First-principles data

MACE-MPA-0 (machine-learned potential) gives Na2YScSe2S2 [P2/m, no. 10] a cell volume V of 188.1 Å³, a number of formula units Z of 1 and a volume per atom of 23.51 Å³.
DFT (LDA) gives MgCd2SnO4 [P3m1] a cell volume V (Z = 1) of 122.7 Å³.
DFT-PBE gives Cs3MnBr5 [I4/mcm] a cell volume V (Z = 4) of 1530 Å³.
DFT-PBEsol predicts that GdGa3O6 [C2/m] has a cell volume V of 249.6 Å³ and a number of formula units Z of 2.
DFT (r2SCAN) gives Ba3Pd2Cu [Pnma] a cell volume V of 753.8 Å³, a number of atoms in the cell of 24 and a volume per atom of 31.41 Å³.
DFT (r2SCAN) predicts that SrLi4P2 [R-3m, no. 166] has a cell volume V (hexagonal axes, Z = 3) of 373.9 Å³.
MACE-MPA-0 (machine-learned potential) predicts that VPdIr4 [C2/m, no. 12] has a cell volume V (Z = 2) of 171.1 Å³.
MACE-MPA-0 (machine-learned potential) predicts that Ga2AlNAs2 [P3m1, no. 156] has a cell volume V of 112.7 Å³, a number of atoms in the cell of 6 and a volume per atom of 18.78 Å³.
DFT (r2SCAN) predicts that β-lead dioxide has a cell volume V (Z = 2) of 85.10 Å³.
DFT (r2SCAN) gives Ti2MnFe3Si2 [R3m, no. 160] a cell volume V (hexagonal axes) of 273.4 Å³ and a number of formula units Z of 3.
DFT-PBEsol gives NaPAsI [P4mm, no. 99] a cell volume V (4 atoms) of 115.9 Å³ and a volume per atom of 28.98 Å³.
r2SCAN+U predicts that BaNiP2O7 (barium nickel pyrophosphate) [P-1, no. 2] has a cell volume V of 285.8 Å³ and a number of formula units Z of 2.
r2SCAN+rVV10 predicts that CrTiO4 [Cmmm, no. 65] has a cell volume V of 119.0 Å³ and a number of atoms in the cell of 12.
DFT-PBEsol gives Ca5N2S2 [C2/m, no. 12] a cell volume V of 361.7 Å³ and a number of atoms in the cell of 18.
hybrid DFT (HSE06) gives SrPb4SeS4 [Imm2, no. 44] a cell volume V of 547.3 Å³ and a number of atoms in the cell of 20.
r2SCAN+D3(BJ) predicts that VMo3S7Se [Cm, no. 8] has a cell volume V (24 atoms) of 430.6 Å³.
DFT (r2SCAN) predicts that Cr3GaC [Pm-3m, no. 221] has a cell volume V of 61.70 Å³ and a number of formula units Z of 1.
PET-OMat-S (machine-learned potential) predicts that BaTiS2H2 [Pmm2, no. 25] has a cell volume V of 93.47 Å³, a number of formula units Z of 1 and a volume per atom of 15.58 Å³.
DFT (r2SCAN) gives Ba3Pb2Be4Ti4O17 [C2, no. 5] a cell volume V of 709.8 Å³, a number of atoms in the cell of 60 and a volume per atom of 11.83 Å³.
DFT (r2SCAN) predicts that K3AgSn2O6 [P21, no. 4] has a cell volume V (24 atoms) of 413.3 Å³.
optB88-vdW gives ordered Si0.5Ge0.375Sn0.125 [Amm2, no. 38] a cell volume V (16 atoms) of 377.8 Å³.
DFT (r2SCAN) predicts that LiWH4 [I41/amd, no. 141] has a cell volume V (Z = 4) of 162.2 Å³.
GFN1-xTB (tight binding) predicts that wurtzite indium phosphide has a cell volume V (Z = 2) of 106.8 Å³.
EAM (force field) gives Co4PtNi4 [I4/mmm] a cell volume V (18 atoms) of 202.6 Å³.
MACE-MPA-0 (machine-learned potential) predicts that Rb2CuVS4 [Fddd, no. 70] has a cell volume V (64 atoms) of 1815 Å³ and a volume per atom of 28.36 Å³.
r2SCAN+D4 predicts that BiSe (bismuth monoselenide) [P21/c, no. 14] (remark: doubtful: it relaxed to a cell whose proportions differ from the given one's by over 8%) has a cell volume V (8 atoms) of 257.6 Å³ and a volume per atom of 32.20 Å³.
DFT (r2SCAN) gives ZrNiAu [Pnma, no. 62] a cell volume V of 198.7 Å³ and a number of formula units Z of 4.
r2SCAN-L gives HfNi4 [I4/m, no. 87] a cell volume V of 124.8 Å³, a number of formula units Z of 2 and a volume per atom of 12.48 Å³.
DFT (r2SCAN) gives Ti2Ta2C3 [C2/m, no. 12] a cell volume V of 168.6 Å³ and a number of atoms in the cell of 14.
r2SCAN+D3(BJ)+SOC gives Ti2VMoN2 [Imm2, no. 44] a cell volume V (12 atoms) of 140.3 Å³.
DFT (r2SCAN) predicts that Cu7Rh2O8 [C2/m, no. 12] has a cell volume V (Z = 2) of 426.4 Å³.
DFT (r2SCAN) gives La3ZnCdSn2 [Imm2, no. 44] a cell volume V of 418.8 Å³ and a number of atoms in the cell of 14.